We ran optB88-vdW on orthorhombic Ca2La2Zn in Cmcm and found that its unit cell volume is 677.8 Å³ and its number of atoms in the cell is 20.
When SrRhF6 in R-3 is calculated with DFT-PBEsol, the unit cell volume (hexagonal axes) is 407.2 Å³ and the number of formula units Z is 3.
When trigonal SSeW in P3m1 is calculated with PBE+D3(BJ), the unit cell volume is 223.1 Å³ and the number of atoms in the cell is 12.
We ran vdW-DF-cx on rhombohedral NY2 in R-3m and found that its conventional cell volume (hexagonal axes) is 184.0 Å³, its number of formula units Z is 3 and its volume per atom is 20.44 Å³.
We ran DFT-PBE on tetragonal MoSi2V5 in P42/nnm and found that its conventional cell volume is 212.3 Å³ and its number of formula units Z is 2.
When zincblende Si0.5Ge0.5 is calculated with GFN1-xTB (tight binding), the unit cell volume (8 atoms) is 185.2 Å³ and the volume per atom is 23.14 Å³.
We ran PET-OMat-S (machine-learned potential) on tetragonal Hf6N2TiZr in I4/mmm and found that its unit cell volume (20 atoms) is 360.0 Å³.
When monoclinic GeO4Sr2 in P21/c is calculated with DFT-PBEsol, the conventional cell volume (28 atoms) is 413.5 Å³ and the volume per atom is 14.77 Å³.
We ran HISS on monoclinic BrF2K in C2/m and found that its volume of the conventional unit cell (Z = 2) is 193.0 Å³.
We ran DFT-r2SCAN on trigonal O2Pr2S in P-3m1 and found that its unit cell volume (5 atoms) is 92.72 Å³.
When cubic BBe in P213 is calculated with DFT-r2SCAN, the volume of the conventional unit cell (8 atoms) is 56.24 Å³.
When monoclinic Bi2Li3NpSe6 in C2/m is calculated with DFT-r2SCAN, the volume of the unit cell (Z = 2) is 588.2 Å³ and the volume per atom is 24.51 Å³.
When rhombohedral FHOV in R3m is calculated with r2SCAN+rVV10, the unit cell volume (hexagonal axes) is 125.8 Å³ and the number of formula units Z is 3.
We ran TM on tetragonal LaNbS4 in I41/a and found that its unit cell volume is 590.1 Å³ and its number of atoms in the cell is 24.
We ran DFT (LDA) on tetragonal Au2CaMg2 in I4/mmm and found that its volume of the unit cell (Z = 2) is 210.9 Å³ and its volume per atom is 21.09 Å³.
When rhombohedral La2MgO6Sn in R-3 is calculated with DFT-PBEsol, the volume of the unit cell (hexagonal axes) is 383.1 Å³ and the number of atoms in the cell is 30.
We ran DFT-r2SCAN on cubic Cs4F9H3La2Na2 in Pm-3m and found that its unit-cell volume is 804.8 Å³ and its number of atoms in the cell is 40.
When rhombohedral As2Au3H3La3Sb in R3 is calculated with PET-OMAD-S (machine-learned potential), the unit-cell volume (hexagonal axes, 36 atoms) is 683.4 Å³.
We ran DFT-PBEsol on Mo3Sn in P4/mmm and found that its unit-cell volume (4 atoms) is 65.37 Å³.
We ran DFT-PBE on tetragonal S2Si in I-42d and found that its volume of the conventional unit cell is 274.0 Å³ and its number of formula units Z is 4.
We ran DFT-PBEsol on trigonal Mg2O8P2Sr in P-3 and found that its unit-cell volume (13 atoms) is 186.0 Å³.
We ran DFT-r2SCAN on tetragonal LiO4RhSi in P4122 and found that its unit-cell volume is 268.2 Å³ and its number of formula units Z is 4.
When HfTa4C2N2 in C2/m is calculated with PET-OMAD-S (machine-learned potential), the cell volume V (Z = 2) is 213.5 Å³.
When tetragonal GdTl in P4/mmm is calculated with DFT-r2SCAN, the cell volume is 54.84 Å³ and the number of atoms in the cell is 2.